Calculated properties

| Crystal | Space group | System | Theory | Remark | Result |
|---|---|---|---|---|---|
| HoNiB₄ | I4/mmm, #139 | (101) surface, outermost layer 2 B, subsurface 2 Ni | r²SCAN | - | work function 5.2 eV |
| LaNi₂Cu₁₀ | Fmmm, #69 | - | r²SCAN | - | nearest neighbours (Cu–Cu) 2.40 Å; nearest neighbours (Ni–Ni) 2.40 Å; nearest neighbours (Ni–Cu) 2.42 Å; nearest neighbours (La–Cu) 3.00 Å |
| Sr2Ca5Sn3N2 | Cmmm | - | r²SCAN | - | resistivity times mean free path along worst axis 878 ×10⁻¹⁶ Ω m² |
| ZrGe2 on BP(001) | - | - | r²SCAN with HSE06 band edges | this method failed a lab check: a barrier's change between two contacts on one III–V crystal; this method failed a lab check: a barrier's change between two nitrides or other such compounds on Si or Ge | electron barrier 1.39 eV; hole barrier 0.56 eV |
| Ag3VSe4 | Pmn21 | - | r²SCAN+rVV10 | - | field gradient Vzz (V) 0.41 ×10²¹ V/m²; field gradient's asymmetry (V) 0.33; quadrupole coupling size (V) 0.511 MHz; highest NQR line (V) 0.108 MHz |
| pyrophanite (manganese titanate) | R-3, #148 | (0001) surface | r²SCAN | - | surface energy 0.9 J/m² |
| PbGe2 | P-3m1 | - | PET-MAD-S 1.6 (machine-learned potential) | - | elastic constant C44 18.12 GPa; Poisson's ratio (Hill average) 0.304; longitudinal speed of sound in a polycrystal 3.386 km/s; transverse speed of sound in a polycrystal 1.797 km/s; elastic Debye temperature 194.3 K |
| Ag₂S (silver sulfide) | P2₁2₁2₁, #19 | mobile holes (h⁺) | r²SCAN + spin-orbit coupling | The undoped crystal's own electrons and holes change the coefficient by 10 μV/K or more up to 10²⁰ per cm³ at 300 K, up to 10²⁰ at 600 K and up to 10²⁰ at 900 K, and the second set's often at heavier doping and lower temperature too. Those values, of which some even have their sign reversed, hang on the overlap, and on giving electrons and holes the same relaxation time. r2SCAN can close a real gap. HSE06 gives these bands a gap of 0.11 eV | Seebeck coefficient at 600 K (doping 1e+18 per cm³) -52 μV/K; Seebeck coefficient at 600 K (doping 1e+19 per cm³) -40 μV/K; Seebeck coefficient at 600 K (doping 1e+20 per cm³) 80 μV/K; Seebeck coefficient at 600 K (doping 1e+21 per cm³) 95 μV/K |
| Y₃MgRh₃Zn₂ | Amm2, #38 | - | r²SCAN | - | plasma energy 3.6 eV; root mean square Fermi speed 0.47 ×10⁶ m/s; coupling weighted logarithmic mean phonon energy 12 meV; coupling weighted root mean square phonon energy 14 meV; lambda times mean square phonon energy 72 meV²; phonon energy below which half of lambda lies 12 meV |
| Mg₂Ga₈Al | P4/mmm, #123 | - | r²SCAN | - | elastic constant (C11) 95.5 GPa; elastic constant (C12) 32.5 GPa; elastic constant (C13) 49.1 GPa; elastic constant (C33) 82.9 GPa; elastic constant (C44) 10.2 GPa; elastic constant (C66) 17.5 GPa |
| Pd₅Cu₂Sb | I4/mmm, #139 | - | HSE | - | theoretical band gap 0.0 eV |
| huntite-type neodymium gallium borate | - | - | HSE | 4f levels left out | theoretical least direct gap 6.83 eV |